r2SCAN run on YAm6O12 (R-3) finished: electric field gradient Vzz at Y = 14.1 ×10²¹ V/m², asymmetry parameter of the electric field gradient at Y = 0.00
r2SCAN run on La3Cu2Zn7 (R-3m) finished: electric field gradient Vzz at Cu = -1.93 ×10²¹ V/m², asymmetry parameter of the electric field gradient at Cu = 0.00, Cu quadrupolar coupling magnitude = 10.3 MHz, highest ν_NQR(Cu) = 5.14 MHz
r2SCAN run on ZnCdSeS (P3m1) finished: electric field gradient Vzz at Cd = 0.56 ×10²¹ V/m², asymmetry parameter of the electric field gradient at Cd = 0.00, electric field gradient Vzz at Zn = -1.33 ×10²¹ V/m², asymmetry parameter of the electric field gradient at Zn = 0.00, Zn quadrupolar coupling magnitude = 3.92 MHz, highest ν_NQR(Zn) = 1.17 MHz
r2SCAN run on Co2Ti3Zr (Cmcm) finished: electric field gradient Vzz at Zr = 10.1 ×10²¹ V/m², asymmetry parameter of the electric field gradient at Zr = 0.78, Zr quadrupolar coupling magnitude = 43.2 MHz, highest ν_NQR(Zr) = 11.9 MHz, electric field gradient Vzz at Co = 3.70 ×10²¹ V/m², asymmetry parameter of the electric field gradient at Co = 0.47
r2SCAN run on In5YLa4 (P4/mmm) finished: electric field gradient Vzz at Y = 1.63 ×10²¹ V/m², asymmetry parameter of the electric field gradient at Y = 0.00
r2SCAN run on Ru2Zr13 (P-1) finished: electric field gradient Vzz at Ru = -9.99 ×10²¹ V/m², asymmetry parameter of the electric field gradient at Ru = 0.39, Ru quadrupolar coupling magnitude = 111 MHz, highest ν_NQR(Ru) = 32.4 MHz
r²SCAN+rVV10 run on LaCeN2I (P21/m) finished: electric field gradient Vzz at I = -5.69 ×10²¹ V/m², asymmetry parameter of the electric field gradient at I = 1, I quadrupolar coupling magnitude = 94.7 MHz, highest ν_NQR(I) = 25.1 MHz
r2SCAN run on Ni4FeY (P-6m2) finished: electric field gradient Vzz at Y = 5.68 ×10²¹ V/m², asymmetry parameter of the electric field gradient at Y = 0.00, electric field gradient Vzz at Fe = -8.65 ×10²¹ V/m², asymmetry parameter of the electric field gradient at Fe = 0.00
r²SCAN+rVV10 run on C10H11Cl5N2Re (P21/m) finished: electric field gradient Vzz at Re = -4.33 ×10²¹ V/m², asymmetry parameter of the electric field gradient at Re = 0.23, Re quadrupolar coupling magnitude = 203 MHz, highest ν_NQR(Re) = 60.3 MHz
r2SCAN run on CrB-type SrGe (Cmcm) finished: electric field gradient Vzz at Sr = -1.88 ×10²¹ V/m², asymmetry parameter of the electric field gradient at Sr = 0.65, Sr quadrupolar coupling magnitude = 13.9 MHz, highest ν_NQR(Sr) = 2.23 MHz, electric field gradient Vzz at Ge = -12.7 ×10²¹ V/m², asymmetry parameter of the electric field gradient at Ge = 0.68
r²SCAN+rVV10 run on Ba3PN (P63/mmc) finished: electric field gradient Vzz at N = -0.57 ×10²¹ V/m², asymmetry parameter of the electric field gradient at N = 0.00, N quadrupolar coupling magnitude = 0.284 MHz, highest ν_NQR(N) = 0.213 MHz
r2SCAN run on Cu6RhLi (P-6m2) finished: electric field gradient Vzz at Li = -0.03 ×10²¹ V/m², electric field gradient Vzz at Rh = 2.68 ×10²¹ V/m², asymmetry parameter of the electric field gradient at Rh = 0.00
r2SCAN run on Cs3ZnF6 (C2/m) finished: electric field gradient Vzz at Zn = 0.21 ×10²¹ V/m², asymmetry parameter of the electric field gradient at Zn = 0.26, Zn quadrupolar coupling magnitude = 0.625 MHz, highest ν_NQR(Zn) = 0.185 MHz
r²SCAN+rVV10 run on HfAg2K2Te4 (C222) finished: electric field gradient Vzz at K = -0.51 ×10²¹ V/m², asymmetry parameter of the electric field gradient at K = 0.77, K quadrupolar coupling magnitude = 0.743 MHz, highest ν_NQR(K) = 0.406 MHz, electric field gradient Vzz at Hf = -1.29 ×10²¹ V/m², asymmetry parameter of the electric field gradient at Hf = 0.35
r2SCAN run on IrNi2Mg8 (C2/m) finished: electric field gradient Vzz at Ni = 0.69 ×10²¹ V/m², Ni quadrupolar coupling magnitude = 2.72 MHz, highest ν_NQR(Ni) = 1.36 MHz
r2SCAN run on PdRhHf4 (Cmmm) finished: electric field gradient Vzz at Rh = -3.45 ×10²¹ V/m², asymmetry parameter of the electric field gradient at Rh = 0.02, electric field gradient Vzz at Pd = -5.67 ×10²¹ V/m², asymmetry parameter of the electric field gradient at Pd = 0.00, Pd quadrupolar coupling magnitude = 90.5 MHz, highest ν_NQR(Pd) = 27.1 MHz